First-principles data

* InGaAl₂O₆ (R3): r2SCAN meta-GGA unit cell volume (hexagonal axes) 293.0 Å³, number of formula units Z 3, volume per atom 9.765 Å³